Simulation summary

According to r²SCAN+rVV10, CsNaB₂Cl₈ [P3̄] has an occupation n_5p per Cs atom of 6.0, an occupied Cs 5p band center relative to the valence band maximum of -5.65 eV, an occupation n_2p per B atom of 2.1, an occupation n_3p per Cl atom of 5.3 and an occupied Cl 3p band center relative to the valence band maximum of -1.57 eV.

According to r²SCAN, with independent particles, LiPb3O6 [R3] has an extinction coefficient k of the film at 248 nm of 0.96 and a n_film(248 nm) of 1.97.